Computed values

According to PBEsol+D3, CdZn4Te5 (cadmium zinc telluride) (R3m) has a conventional cell volume (hexagonal axes) of 872.9 Å³ and a number of atoms in the cell of 30.
At the HSE06 level, Ge3Si (P3m1) shows a cell volume of 88.52 Å³ and a number of formula units Z of 1.